{"compound": "tetragonal Al2AuAgTe4", "space_group": "No. 121", "method": "r2SCAN and r2SCAN+rVV10", "remark": "signs depend on the cell's orientation", "electronic contribution to the Pockels coefficient r41 [pm/V]": 2.86, "electronic contribution to the Pockels coefficient r63 [pm/V]": 3.07}
{"compound": "hexagonal LaPO4", "method": "r2SCAN", "remark": "signs depend on the cell's orientation", "electronic contribution to the Pockels coefficient r41 [pm/V]": 0.00}
{"compound": "tetragonal YInP2O8", "space_group": "No. 119", "method": "r2SCAN", "remark": "signs depend on the cell's orientation", "electronic contribution to the Pockels coefficient r51 [pm/V]": -0.02, "electronic contribution to the Pockels coefficient r13 [pm/V]": -0.02}
{"compound": "tetragonal Cd2GeSiP4", "space_group": "No. 82", "method": "r2SCAN", "remark": "signs depend on the cell's orientation", "electronic contribution to the Pockels coefficient r41 [pm/V]": -3.81, "electronic contribution to the Pockels coefficient r63 [pm/V]": -3.78, "electronic contribution to the Pockels coefficient r51 [pm/V]": 0.53, "electronic contribution to the Pockels coefficient r13 [pm/V]": 0.53}
{"compound": "orthorhombic Li2B3O4F3", "space_group": "No. 19", "method": "r2SCAN", "remark": "signs depend on the cell's orientation", "electronic contribution to the Pockels coefficient r52 [pm/V]": -0.10, "electronic contribution to the Pockels coefficient r63 [pm/V]": -0.10, "electronic contribution to the Pockels coefficient r41 [pm/V]": -0.09}
{"compound": "orthorhombic Sb4Se3S3", "space_group": "No. 26", "method": "r2SCAN and r2SCAN+rVV10", "remark": "signs depend on the cell's orientation", "electronic contribution to the Pockels coefficient r42 [pm/V]": 0.43, "electronic contribution to the Pockels coefficient r51 [pm/V]": -0.05, "electronic contribution to the Pockels coefficient r23 [pm/V]": 0.26, "electronic contribution to the Pockels coefficient r33 [pm/V]": 0.58, "electronic contribution to the Pockels coefficient r13 [pm/V]": -0.03}
{"compound": "orthorhombic BaCl2O6", "space_group": "No. 43", "method": "r2SCAN", "remark": "signs depend on the cell's orientation", "electronic contribution to the Pockels coefficient r33 [pm/V]": -0.48, "electronic contribution to the Pockels coefficient r42 [pm/V]": 0.04, "electronic contribution to the Pockels coefficient r51 [pm/V]": -0.02, "electronic contribution to the Pockels coefficient r23 [pm/V]": 0.04, "electronic contribution to the Pockels coefficient r13 [pm/V]": -0.01}
{"compound": "triclinic AlInZnTeSe3", "space_group": "No. 1", "method": "r2SCAN and r2SCAN+rVV10", "remark": "signs depend on the cell's orientation", "electronic contribution to the Pockels coefficient r63 [pm/V]": -3.14, "electronic contribution to the Pockels coefficient r41 [pm/V]": -3.19, "electronic contribution to the Pockels coefficient r52 [pm/V]": -3.13, "electronic contribution to the Pockels coefficient r23 [pm/V]": -0.64, "electronic contribution to the Pockels coefficient r11 [pm/V]": -0.68, "electronic contribution to the Pockels coefficient r53 [pm/V]": -0.50}
{"compound": "tetragonal AlIn2P3", "space_group": "No. 119", "method": "r2SCAN", "remark": "signs depend on the cell's orientation", "electronic contribution to the Pockels coefficient r51 [pm/V]": -2.19, "electronic contribution to the Pockels coefficient r13 [pm/V]": -2.20}
{"compound": "YHSe", "space_group": "P-6m2", "method": "r2SCAN", "remark": "signs depend on the cell's orientation", "electronic contribution to the Pockels coefficient r22 [pm/V]": 0.69}
{"compound": "tetragonal InCu2BS4", "space_group": "No. 82", "method": "r2SCAN", "remark": "signs depend on the cell's orientation", "electronic contribution to the Pockels coefficient r51 [pm/V]": 3.31, "electronic contribution to the Pockels coefficient r13 [pm/V]": 3.37, "electronic contribution to the Pockels coefficient r41 [pm/V]": 0.04, "electronic contribution to the Pockels coefficient r63 [pm/V]": 0.04}
{"compound": "tetragonal CdBeSi2As4", "space_group": "No. 82", "method": "r2SCAN", "remark": "signs depend on the cell's orientation", "electronic contribution to the Pockels coefficient r63 [pm/V]": 2.52, "electronic contribution to the Pockels coefficient r41 [pm/V]": 2.44, "electronic contribution to the Pockels coefficient r51 [pm/V]": 0.28, "electronic contribution to the Pockels coefficient r13 [pm/V]": 0.29}
{"compound": "rhombohedral Ca3SiO5", "space_group": "R3m", "method": "r2SCAN", "remark": "signs depend on the cell's orientation", "electronic contribution to the Pockels coefficient r13 [pm/V]": -0.09, "electronic contribution to the Pockels coefficient r51 [pm/V]": -0.09, "electronic contribution to the Pockels coefficient r33 [pm/V]": 0.16, "electronic contribution to the Pockels coefficient r22 [pm/V]": 0.11}
{"compound": "orthorhombic Ga2BiOF7", "space_group": "No. 44", "method": "r2SCAN", "remark": "signs depend on the cell's orientation", "electronic contribution to the Pockels coefficient r33 [pm/V]": -0.06, "electronic contribution to the Pockels coefficient r42 [pm/V]": 0.51, "electronic contribution to the Pockels coefficient r13 [pm/V]": 0.59, "electronic contribution to the Pockels coefficient r23 [pm/V]": 0.51, "electronic contribution to the Pockels coefficient r51 [pm/V]": 0.56}
{"compound": "rhombohedral NbCu3Te3S", "space_group": "No. 160", "method": "r2SCAN and r2SCAN+rVV10", "remark": "signs depend on the cell's orientation", "electronic contribution to the Pockels coefficient r22 [pm/V]": -1.98, "electronic contribution to the Pockels coefficient r33 [pm/V]": 0.73, "electronic contribution to the Pockels coefficient r51 [pm/V]": -0.38, "electronic contribution to the Pockels coefficient r13 [pm/V]": -0.34}
{"compound": "triclinic CuAg2AsO4", "space_group": "No. 1", "method": "r2SCAN", "remark": "signs depend on the cell's orientation", "electronic contribution to the Pockels coefficient r11 [pm/V]": 24.6, "electronic contribution to the Pockels coefficient r53 [pm/V]": 15.3, "electronic contribution to the Pockels coefficient r62 [pm/V]": 9.29, "electronic contribution to the Pockels coefficient r31 [pm/V]": 16.5, "electronic contribution to the Pockels coefficient r22 [pm/V]": -12.3, "electronic contribution to the Pockels coefficient r42 [pm/V]": -6.21}